Formula	Space group	Functional	Net magnetic moment [μB/formula unit]
K3Mg2F7	I4/mmm	r2SCAN	0.00
Ni2AlSi3	P-3m1	r2SCAN	0.00
Tl5AsS4	Cmc21	PBEsol	0.00
Li2FeSnO4 (lithium iron tin oxide)	I-4m2	r2SCAN+U	0.00
Sc-Ir-Co compound Sc11IrCo3	Fm-3m	PBE	0.00
La-Rh compound LaRh	Cmcm	PBE	0.00
TaMnFe2C (tantalum manganese iron carbide)	P4/mmm	r2SCAN	0.00
Co-Al compound Co3Al	Fm-3m	HSE06	5.17
TcAs2	Pnnm	optB88-vdW	0.00
Cu3Fe5S9 (copper iron sulfide)	P1	r2SCAN	0.00
RbBrF4	I4/mcm	r2SCAN+rVV10	0.00
MgZnSi2P4	Pc	r2SCAN	0.00